First-principles data

Formula, Symmetry, System, Method, Calculated min. direct gap [eV]
AsLiSr, P6_3/mmc, -, HSE03, 1.768
BiS4Sb3Te2, Cm, +1% uniaxial strain along [010], rVV10, 0.546
Ge3O8Pb, C2/m, -1.6% uniaxial strain along [010], SCAN, 0.996
BaS4SrTi, I4mm, -, B3PW91, 1.210
baryte (barium sulphate), -, "(1 0 0) facet, 4.4 Å film", HSE12+SOC, 7.059
Cu2CdSiTe4, Ama2, +4.5% shear strain between [100] and [010], DFT-r2SCAN, 0.525
BaN2S2Sr4, C2/m, -, PBEsol0, 2.465
GeLi2MgS2Se2, C2, -, MS2, 2.690
C24H18N6, P-1, at 1 GPa, optB86b-vdW, 0.233
Ag2PbSiTe4, I-42m, -, DD-RSH-CAM, 1.624
MgV2O6, C2/m, at 8 GPa, DFT-r2SCAN, 2.799
NaMgAsO4, I-4, -, r²SCAN-L, 4.332